| crystal | space group | method | result |
|---|---|---|---|
| CoIr3C | P4/mmm | PET-OMat-S (machine-learned potential) | conventional cell volume 63.13 Å³; number of formula units Z 1; volume per atom 12.63 Å³ |
| tetragonal KSb4F13 | I4/m | HSE06+D3 | volume of the unit cell 568.8 Å³; number of formula units Z 2 |
| orthorhombic Al3BAs2P2 | Fmm2 | DFT-PBEsol | conventional cell volume (32 atoms) 609.3 Å³ |
| cubic palladium tin selenide (PdSnSe) | P213 | MACE-MPA-0 (machine-learned potential) | unit cell volume 262.4 Å³; number of atoms in the cell 12 |
| trigonal Hf-Ta-Mn compound Hf2TaMn3 | P-3m1 | DFT (r2SCAN) | unit cell volume (Z = 1) 90.66 Å³ |
| rhombohedral AlLiC2O6 | R-3 | DFT-PBEsol | unit cell volume (hexagonal axes) 260.6 Å³; number of formula units Z 3 |
| tetragonal CoLaGe2Si | I4mm | DFT (r2SCAN) | volume of the conventional unit cell (10 atoms) 179.7 Å³ |
| monoclinic ThC2 | - | AM05 | unit cell volume (12 atoms) 181.1 Å³ |